DFT results

1. CaCd3F8 in Pm-3m: HSE06 theoretical band gap E_g 5.8 eV
2. NaBaAsO4 in P3m1: HSE06 theoretical band gap E_g 5.6 eV
3. LaGdO2 in R-3m: r2SCAN theoretical band gap E_g 0.0 eV
4. ordered Ta1.5Nb0.5Mo in I4/mmm: SG4 theoretical band gap E_g 0.0 eV